First-principles data

Sn<sub>3</sub>C<sub>2</sub>Si<sub>3</sub> in P3m1; SCAN+rVV10; mean atomic volume 18.2 A^3/atom
rutile tin(IV) oxide, Al<sub>i</sub>, in the growth that favours it most; r²SCAN with HSE06 band edges (remark: further charges may be stable); defect formation energy of the +3 charge state for E<sub>F</sub> at the valence band edge -5.19 eV; defect formation energy of the +2 charge state for E<sub>F</sub> at the valence band edge -2.57 eV; defect formation energy of the 0 charge state for E<sub>F</sub> at the valence band edge 2.99 eV